Crystal & Symmetry & Theory & Result \\
\hline
K₂Cu₂IrO₆ & R3̄m & r²SCAN & unit-cell volume (hexagonal axes) 468.6 Å³; number of atoms in the cell 33 \\
CaTiCl6 & R-3 & SevenNet-l3i5 (machine-learned potential) & unit-cell volume (hexagonal axes, Z = 3) 635.7 Å³ \\
La2LuNi9 & R-3m & r²SCAN & unit-cell volume (hexagonal axes, 36 atoms) 523.2 Å³ \\
BaPbF6 & R-3 & r2SCAN+rVV10 & unit-cell volume (hexagonal axes) 350.6 Å³; number of atoms in the cell 24 \\
MoIr5 & C2/m & PET-OMAD-S (machine-learned potential) & unit-cell volume 170.0 Å³; number of formula units Z 2; volume per atom 14.17 Å³ \\
InAl₄PSb₄ & R3m & r²SCAN & unit-cell volume (hexagonal axes) 858.7 Å³; number of formula units Z 3 \\
Ti₃Ag & Pm3̄m & r²SCAN & unit-cell volume 67.84 Å³; number of formula units Z 1; volume per atom 16.96 Å³ \\
ordered In₀.₅Ga₀.₂₅Sc₀.₁₂₅Al₀.₁₂₅N & C2 & GFN1-xTB (tight binding) & unit-cell volume 433.8 Å³; number of atoms in the cell 32 \\
Ca3SeTe2 & P-3m1 & PBEsol & unit-cell volume 174.6 Å³; number of formula units Z 1 \\
CdBe₇S₅Se₃ & P3m1 & r2SCAN0+SOC & unit-cell volume (Z = 1) 264.0 Å³; volume per atom 16.50 Å³ \\
Mn₃AgN & P4̄m2 & HSE06 & unit-cell volume (5 atoms) 70.35 Å³ \\
CuNiO2 & I41/amd & r²SCAN & unit-cell volume (Z = 4) 149.0 Å³ \\
CsLaCd₂Cl₈ & P1̄ & r2SCAN+rVV10 & unit-cell volume 366.1 Å³; number of atoms in the cell 12; volume per atom 30.51 Å³ \\
Au₂GaSb & R3m & MACE-MPA-0 (machine-learned potential) & unit-cell volume (hexagonal axes) 264.2 Å³; number of atoms in the cell 12 \\
MoMn2Ga & Fm-3m & MACE-MPA-0 (machine-learned potential) & unit-cell volume (16 atoms) 210.8 Å³ \\
hafnium digermanide & P6₂22 & r²SCAN & unit-cell volume (9 atoms) 158.2 Å³ \\